Computed values

Within r²SCAN, from the optical spectrum, CsCl-type LuRh is found to have a plasma energy of the free electrons of 5.02 eV. InTe (F-43m) was studied in r²SCAN+rVV10, from the optical spectrum, where its plasma energy of the free electrons equals 3.20 eV. Within r²SCAN+rVV10, from the optical spectrum, NaBa2O (Cmme) is found to have a plasma energy of the free electrons of 2.41 eV. Within r²SCAN, from the optical spectrum, V3GeC (Cmcm) is found to have a plasma energy of the free electrons of 3.10 eV. Na2MgP (P4/nmm) was studied in r²SCAN+rVV10, from the optical spectrum, where its plasma energy of the free electrons equals 2.73 eV. Within r²SCAN+rVV10, from the optical spectrum, C15 YPt2 is found to have a plasma energy of the free electrons of 3.75 eV. KBaSb2O6 (Fm-3m) was studied in r²SCAN, from the optical spectrum, where its plasma energy of the free electrons equals 4.10 eV. CaNiGe (Pnma) (wavelength: 350, thickness: 10) was studied in PBEsol, from the optical spectrum, where its plasma energy of the free electrons equals 3.58 eV. Within r²SCAN, from the optical spectrum, Zr3In2Pb3C2 (R-3m) is found to have a plasma energy of the free electrons of 5.11 eV. Within r²SCAN, from the optical spectrum, Li2RhAs (F-43m) is found to have a plasma energy of the free electrons of 6.35 eV. Within r²SCAN, from the optical spectrum, Mg5Ga3Sn (Amm2) is found to have a plasma energy of the free electrons of 4.99 eV. LiZrNi2 (Fm-3m) was studied in r²SCAN, from the optical spectrum, where its plasma energy of the free electrons equals 5.74 eV. Within r²SCAN, from the optical spectrum, CaGa (Pm-3m) is found to have a plasma energy of the free electrons of 6.65 eV. Y2PdGe3 (P6/mmm) was studied in r²SCAN, from the optical spectrum, where its plasma energy of the free electrons equals 3.29 eV. LuB6 (Pm-3m) was studied in r²SCAN, from the optical spectrum, where its plasma energy of the free electrons equals 5.89 eV. Within r²SCAN, from the optical spectrum, Sb5Te4 (C2/m) is found to have a plasma energy of the free electrons of 3.26 eV. Within PBEsol, from the optical spectrum, ThSbTe2 (Cmcm) (wavelength: 800, thickness: 10) is found to have a plasma energy of the free electrons of 5.00 eV. SrSnBi2 (P4/mmm) was studied in r²SCAN, from the optical spectrum, where its plasma energy of the free electrons equals 6.79 eV. Li3BaCd2 (P6/mmm) (wavelength: 555, thickness: 10) was studied in PBEsol, from the optical spectrum, where its plasma energy of the free electrons equals 4.15 eV. Within r²SCAN+rVV10, from the optical spectrum, TlTe2 (P-3m1) is found to have a plasma energy of the free electrons of 7.35 eV. Y2MgZn2 (I4/mmm) (wavelength: 250, thickness: 10) was studied in r²SCAN, from the optical spectrum, where its plasma energy of the free electrons equals 3.54 eV. Nb6RuPd (Pm-3) (wavelength: 633, thickness: 10) was studied in r²SCAN, from the optical spectrum, where its plasma energy of the free electrons equals 3.74 eV. Sc2Os6C (Fm-3m) (wavelength: 633, thickness: 10) was studied in r²SCAN, from the optical spectrum, where its plasma energy of the free electrons equals 4.65 eV. Within PBE, from the optical spectrum, LiMgCd2 (I4/mmm) (wavelength: 250, thickness: 10) is found to have a plasma energy of the free electrons of 7.41 eV. Within r²SCAN, from the optical spectrum, Na2Pd (I4/mcm) is found to have a plasma energy of the free electrons of 5.09 eV. KCu8Se8 (Cmmm) (wavelength: 633, thickness: 10) was studied in r²SCAN, from the optical spectrum, where its plasma energy of the free electrons equals 3.31 eV. Within r²SCAN, from the optical spectrum, LiMg2Pt (Fm-3m) is found to have a plasma energy of the free electrons of 6.92 eV. CsRbI3 (Cm) was studied in r²SCAN+rVV10, from the optical spectrum, where its plasma energy of the free electrons equals 2.98 eV. Within r²SCAN, from the optical spectrum, KIn2Sn2 (I4/mmm) is found to have a plasma energy of the free electrons of 5.60 eV. CaHg3 (Pm-3m) was studied in r²SCAN, from the optical spectrum, where its plasma energy of the free electrons equals 6.79 eV. Within r²SCAN, from the optical spectrum, Li21Nb3Rh2Te4 (P4/nmm) (wavelength: 633, thickness: 10) is found to have a plasma energy of the free electrons of 2.65 eV. Within r²SCAN, from the optical spectrum, LiTlI (P4/nmm) (wavelength: 633, thickness: 10) is found to have a plasma energy of the free electrons of 2.93 eV.